Calculated properties

sodium lithium mercury fluoride NaLiHg2F6 (R-3, no. 148) by hybrid DFT (HSE06) → calculated least direct gap 3.96 eV, calculated band gap with spin-orbit coupling 3.77 eV, calculated least direct gap with spin-orbit coupling 3.77 eV
silver scandium indium sulfide Ag2ScInS4 (I-4, no. 82) by DFT (r2SCAN) (remark: signs depend on the cell's orientation) → Pockels coefficient (r63) -5.95 pm/V, Pockels coefficient (r41) -5.84 pm/V, Pockels coefficient (r13) 0.52 pm/V, Pockels coefficient (r51) 0.48 pm/V